- Mg3Rh2PtZn3 [P-62m]: r²SCAN energy above the convex hull 111 meV/atom, cohesive energy 3.34 eV atom⁻¹, DOS at the Fermi level 0.31 per eV per atom, unrenormalized Sommerfeld coefficient γ$_0$ 6.66 mJ/(mol K²), crystallographic density D$_x$ 8.12 g/cm³, formation energy per atom including spin-orbit coupling -0.427 eV atom⁻¹
- tetragonal BaAlGeF [P4/nmm]: r²SCAN lattice vibrational entropy at 50 K 14.0 J/(mol K), lattice vibrational entropy at 100 K 43.6 J/(mol K), lattice vibrational entropy at 200 K 94.8 J/(mol K), lattice vibrational entropy at 298 K 130.8 J/(mol K), lattice vibrational entropy at 600 K 197.6 J/(mol K), lattice vibrational entropy at 1000 K 248.0 J/(mol K)
- CsRb2As2 [C2/m]: r²SCAN+rVV10 energy above the convex hull 54 meV/atom, cohesive energy 2.21 eV atom⁻¹, DOS at the Fermi level 0.43 per eV per atom, unrenormalized Sommerfeld coefficient γ$_0$ 5.05 mJ/(mol K²), crystallographic density D$_x$ 4.07 g/cm³
- Hf2Mn2In [Cmmm]: r²SCAN energy above the convex hull 133 meV/atom, cohesive energy 4.40 eV atom⁻¹, DOS at the Fermi level 0.69 per eV per atom, unrenormalized Sommerfeld coefficient γ$_0$ 8.15 mJ/(mol K²), crystallographic density D$_x$ 10.17 g/cm³, formation energy per atom including spin-orbit coupling -0.087 eV atom⁻¹
- monoclinic SrGa$_2$As$_2$ [P2/m]: r²SCAN, harmonic, at constant volume constant-volume heat capacity at 298 K (r2SCAN, harmonic approximation) 118.5 J/(mol K)
- a-La$_{31.7}$Zr$_{6.9}$O$_{61.4}$: r²SCAN+rVV10 (remark: a learned potential made the glass) vibrational entropy at room temperature 3.08 k_B per atom, zero-point energy 50.9 meV/atom
- CuMgO2 [I41/amd]: r²SCAN C$_V$ at 50 K 6.8 J/(mol K), C$_V$ at 100 K 26.4 J/(mol K), C$_V$ at 200 K 60.4 J/(mol K), C$_V$ at 298 K 77.6 J/(mol K), C$_V$ at 600 K 93.2 J/(mol K), C$_V$ at 1000 K 97.2 J/(mol K)
- tetragonal Zr$_3$Sb [I-4]: r²SCAN energy above the convex hull 0.0 meV/atom, cohesive energy 5.48 eV atom⁻¹, DOS at the Fermi level 0.60 per eV per atom, unrenormalized Sommerfeld coefficient γ$_0$ 5.64 mJ/(mol K²), crystallographic density D$_x$ 7.08 g/cm³, formation energy per atom including spin-orbit coupling -0.577 eV atom⁻¹
- rhombohedral K$_2$SrCu$_3$F$_{12}$ [R-3m]: r²SCAN energy above the convex hull 1 meV/atom, cohesive energy 3.92 eV atom⁻¹, DOS at the Fermi level 0.22 per eV per atom, unrenormalized Sommerfeld coefficient γ$_0$ 9.2 mJ/(mol K²), crystallographic density D$_x$ 3.78 g/cm³
- Ba3SrMg8 [R3m]: r²SCAN energy above the convex hull 13 meV/atom, cohesive energy 1.89 eV atom⁻¹, DOS at the Fermi level 1.05 per eV per atom, unrenormalized Sommerfeld coefficient γ$_0$ 29.8 mJ/(mol K²), crystallographic density D$_x$ 2.87 g/cm³
- K2Cu2OsO6 [R-3m]: r²SCAN energy above the convex hull 78 meV/atom, cohesive energy 4.35 eV atom⁻¹, DOS at the Fermi level 0.05 per eV per atom, unrenormalized Sommerfeld coefficient γ$_0$ 1.4 mJ/(mol K²), crystallographic density D$_x$ 5.33 g/cm³, formation energy per atom including spin-orbit coupling -1.204 eV atom⁻¹
- trigonal NiTeSe [P3m1], on the lattice of PdTeSe: PBEsol+DMFT Sommerfeld coefficient γ 3.948 mJ/(mol K²)
- rhombohedral SrMgTe$_2$ [R-3m]: r²SCAN+rVV10 C$_V$ at 50 K 47.6 J/(mol K), C$_V$ at 100 K 79.2 J/(mol K), C$_V$ at 200 K 93.6 J/(mol K), C$_V$ at 298 K 96.8 J/(mol K), C$_V$ at 600 K 99.2 J/(mol K), C$_V$ at 1000 K 99.6 J/(mol K)
- orthorhombic Mg$_2$CoB$_6$ [Pbam]: r²SCAN energy above the convex hull 0.0 meV/atom, cohesive energy 5.27 eV atom⁻¹, DOS at the Fermi level 0.18 per eV per atom, unrenormalized Sommerfeld coefficient γ$_0$ 3.69 mJ/(mol K²), crystallographic density D$_x$ 3.66 g/cm³
- orthorhombic Ag$_2$BrF$_2$ [Immm]: r²SCAN energy above the convex hull 4 meV/atom, cohesive energy 2.75 eV atom⁻¹, DOS at the Fermi level 0.49 per eV per atom, unrenormalized Sommerfeld coefficient γ$_0$ 5.80 mJ/(mol K²), crystallographic density D$_x$ 5.54 g/cm³
- monoclinic La$_5$Ga$_2$Sn$_5$ [C2/m]: r²SCAN energy above the convex hull 51 meV/atom, cohesive energy 4.28 eV atom⁻¹, DOS at the Fermi level 0.47 per eV per atom, unrenormalized Sommerfeld coefficient γ$_0$ 13.3 mJ/(mol K²), crystallographic density D$_x$ 6.68 g/cm³, formation energy per atom including spin-orbit coupling -0.818 eV atom⁻¹
- LaMnSbO6 [P312]: a learned potential, harmonic, at constant volume, without any electrons' part, on a structure that the potential relaxed and DFT didn't harmonic heat capacity at 298 K by a learned potential 163.8 J/(mol K)
- hexagonal Ca$_6$IrTe$_2$ [P-62m]: r²SCAN+rVV10 energy above the convex hull 87 meV/atom, cohesive energy 3.78 eV atom⁻¹, DOS at the Fermi level 0.27 per eV per atom, unrenormalized Sommerfeld coefficient γ$_0$ 5.67 mJ/(mol K²), crystallographic density D$_x$ 4.33 g/cm³, formation energy per atom including spin-orbit coupling -0.894 eV atom⁻¹
- monoclinic La$_6$GeAs$_5$ [C2/m]: r²SCAN+rVV10 energy above the convex hull 59 meV/atom, cohesive energy 5.36 eV atom⁻¹, DOS at the Fermi level 0.60 per eV per atom, unrenormalized Sommerfeld coefficient γ$_0$ 16.9 mJ/(mol K²), crystallographic density D$_x$ 6.00 g/cm³
- Ni2GaAl [P4/mmm]: PBEsol+DMFT Sommerfeld coefficient γ 4.184 mJ/(mol K²)
- CeRu4As12 [Im-3, no. 204]: r²SCAN C$_V$ at 50 K 87 J/(mol K), C$_V$ at 100 K 240 J/(mol K), C$_V$ at 200 K 360 J/(mol K), C$_V$ at 298 K 393 J/(mol K), C$_V$ at 600 K 416 J/(mol K), C$_V$ at 1000 K 422 J/(mol K)
- ScCo2Al2 [I4/mmm]: PBEsol+DMFT Sommerfeld coefficient γ 7.525 mJ/(mol K²)
- trigonal Ge$_3$N$_4$ (germanium nitride) [P31c]: r²SCAN C$_V$ at 50 K 11.2 J/(mol K), C$_V$ at 100 K 41.3 J/(mol K), C$_V$ at 200 K 86.1 J/(mol K), C$_V$ at 298 K 114.1 J/(mol K), C$_V$ at 600 K 152.6 J/(mol K), C$_V$ at 1000 K 165.9 J/(mol K)
- hexagonal Sr$_2$Al$_3$Ge [P-6m2]: r²SCAN energy above the convex hull 56 meV/atom, cohesive energy 3.44 eV atom⁻¹, DOS at the Fermi level 0.43 per eV per atom, unrenormalized Sommerfeld coefficient γ$_0$ 6.06 mJ/(mol K²), crystallographic density D$_x$ 3.38 g/cm³
- orthorhombic Ni$_2$Ir [Pnma]: r²SCAN energy above the convex hull 48 meV/atom, cohesive energy 5.44 eV atom⁻¹, DOS at the Fermi level 1.15 per eV per atom, unrenormalized Sommerfeld coefficient γ$_0$ 8.16 mJ/(mol K²), crystallographic density D$_x$ 14.3 g/cm³, formation energy per atom including spin-orbit coupling 0.024 eV atom⁻¹
- V5Zn [Cmmm]: r²SCAN energy above the convex hull 10 meV/atom, cohesive energy 4.16 eV atom⁻¹, DOS at the Fermi level 1.21 per eV per atom, unrenormalized Sommerfeld coefficient γ$_0$ 17.10 mJ/(mol K²), crystallographic density D$_x$ 6.66 g/cm³
- orthorhombic CaLaGa$_3$ [Cmcm]: r²SCAN energy above the convex hull 0.0 meV/atom, cohesive energy 3.61 eV atom⁻¹, DOS at the Fermi level 0.51 per eV per atom, unrenormalized Sommerfeld coefficient γ$_0$ 6.00 mJ/(mol K²), crystallographic density D$_x$ 5.17 g/cm³
- orthorhombic YGe$_3$ [Cmcm]: r²SCAN lattice vibrational entropy at 50 K 15.2 J/(mol K), lattice vibrational entropy at 100 K 52.0 J/(mol K), lattice vibrational entropy at 200 K 109.2 J/(mol K), lattice vibrational entropy at 298 K 146.4 J/(mol K), lattice vibrational entropy at 600 K 214.4 J/(mol K), lattice vibrational entropy at 1000 K 265.2 J/(mol K)
- CeU2O6 [P-3m1]: r²SCAN+U energy above the convex hull 11 meV/atom, DOS at the Fermi level 0.63 per eV per atom, unrenormalized Sommerfeld coefficient γ$_0$ 13.32 mJ/(mol K²), crystallographic density D$_x$ 9.64 g/cm³, DOS at E$_F$ with SOC 0.64 per eV per atom
- rhombohedral Al$_2$PSb [R-3m]: GGA-PBEsol lowest q = 0 optical phonon frequency ν$_{opt}$ (minus sign if imaginary) 112.5 cm⁻¹, average linear thermal expansion coefficient at room temperature 13.85 10⁻⁶/K, heat-capacity-weighted average of the mode Grüneisen parameters at room temperature 1.721, C$_p$ at room temperature 95.68 J/(mol K), S_298.15 129.56 J/(mol K)
- CuAgAuAl [F-43m]: r²SCAN energy above the convex hull 61 meV/atom, cohesive energy 3.61 eV atom⁻¹, DOS at the Fermi level 0.25 per eV per atom, unrenormalized Sommerfeld coefficient γ$_0$ 2.36 mJ/(mol K²), crystallographic density D$_x$ 10.91 g/cm³, formation energy per atom including spin-orbit coupling -0.180 eV atom⁻¹
- rhombohedral Pt$_2$Te$_3$ [R-3m]: r²SCAN+rVV10 C$_V$ at 50 K 50.5 J/(mol K), C$_V$ at 100 K 94.5 J/(mol K), C$_V$ at 200 K 116.0 J/(mol K), C$_V$ at 298 K 120.5 J/(mol K), C$_V$ at 600 K 123.5 J/(mol K), C$_V$ at 1000 K 124.5 J/(mol K)